compound & symmetry & method & result \\
\hline
Sc2ZnN & #63 & r²SCAN & unit cell volume 240.8 Å³; number of atoms in the cell 16 \\
Sn5S6 & #12 & MACE-MPA-0 (machine-learned potential) & unit cell volume (22 atoms) 598.3 Å³; volume per atom 27.20 Å³ \\
RbLiZrF6 & Cmcm & r²SCAN & volume of the conventional unit cell (36 atoms) 556.9 Å³; volume per atom 15.47 Å³ \\
Cs2PdCuF6 & #225 & PET-MAD-S 1.6 (machine-learned potential) & unit cell volume (Z = 4) 616.3 Å³ \\
hexagonal Pd2Ge & P-62m & GGA-PBEsol & volume of the conventional unit cell 132.7 Å³; number of formula units Z 3 \\
Cs3BiSe4 & P21/c & r²SCAN+rVV10 & volume of the conventional unit cell 1233 Å³; number of formula units Z 4 \\
CrC & #63 & HSE & unit cell volume 62.60 Å³; number of atoms in the cell 8 \\
La8Au2Al & #44 & r²SCAN & volume of the unit cell (22 atoms) 694.1 Å³; volume per atom 31.55 Å³ \\